DFT results

## BaLa₂Cr₂O₇ in I4/mmm
r2SCAN+U results
net moment: 0.00 μB/atom

## YMnNiSi2 in I-4m2
r2SCAN results
reflectance (450 nm): 43 %
reflectance (550 nm): 46 %
reflectance (633 nm): 46 %
reflectance (650 nm): 46 %

## Ge₃TeSe₂ in P3m1, at T = 300 K
r2SCAN+rVV10 results
lattice thermal conductivity: 2.1 W/(m K)
isotopically pure lattice thermal conductivity: 2.1 W/(m K)
lattice thermal conductivity in 100 nm grains: 1.8 W/(m K)
lattice thermal diffusivity: 1.3 mm²/s
isochoric heat capacity: 1.66 MJ/(m³ K)
heat capacity weighted anharmonic linewidth percent of frequency: 3.0

## Ba3Mg2Cu2P4 in P-3m1, holes
r2SCAN + spin-orbit coupling results
remark: The undoped crystal's own electrons and holes change the coefficient by 10 μV/K or more up to 10¹⁸ per cm³ at 300 K, up to 10¹⁹ at 600 K and up to 10²⁰ at 900 K, and the second set's often at heavier doping and lower temperature too. Those values hang on the gap, and on giving electrons and holes the same relaxation time. r2SCAN usually makes a gap too narrow. HSE06 gives these bands a gap of 0.72 eV
highest power factor over relaxation time (300 K): 6.0 ×10¹⁰ W/(m K² s)
highest power factor over relaxation time (600 K): 13 ×10¹⁰ W/(m K² s)
highest power factor over relaxation time (900 K): 23 ×10¹⁰ W/(m K² s)

## La3NiPt2In3 in P-62m
r2SCAN results
elastic constant (C11): 118 GPa
elastic constant (C12): 56.4 GPa
elastic constant (C13): 79.2 GPa
elastic constant (C33): 116 GPa
elastic constant (C44): 45.0 GPa

## delta-Pd₂Al₃, tungsten on the palladium site (W_Pd), substitution level 1/18
r2SCAN results
lattice constant a: 4.224 Å
lattice constant c: 5.189 Å
mean distance from the doped site to its 11 nearest neighbours: 2.692 Å
change in volume per atom: 0.783 %

## MgBeGeO₄ in I-4
r2SCAN results
electron mass (in the ab plane): 0.44 m_e
electron mass (along c): 0.42 m_e

## ZrPd₂Cu in I4/mmm, (100) facet, 7.9 Å slab
PET-MAD-S 1.6 (machine-learned potential) results
surface energy: 2.04 J/m2

## SrLa₂Zn₉ in R-3m
r2SCAN results
mean Bader charge (Sr): 1.32 e
mean Bader charge (La): 1.15 e
mean Bader charge (Zn): -0.40 e

## Pd₆CuTe in Fm-3m
r2SCAN, for the best-conducting or the mean polarisation results
remark: above a zero of ε1 at 6.05 eV that is too damped to count
energy of the lowest plasmon for the best-conducting or the mean polarisation: 21.61 eV

## La₂Ir₃PtSn₄ in P-4m2
r2SCAN results
states at the Fermi level per eV per atom of its element (La 5d): 0.64
states at the Fermi level per eV per atom of its element (La 4f): 0.070
states at the Fermi level per eV per atom of its element (Ir 5d): 0.57
states at the Fermi level per eV per atom of its element (Pt 5d): 0.47
states at the Fermi level per eV per atom of its element (Sn 5s): 0.032
states at the Fermi level per eV per atom of its element (Sn 5p): 0.34

## Ga₂IrO₆ in P312
r2SCAN results
lead of parallel spins over the best other order: -126 meV per magnetic atom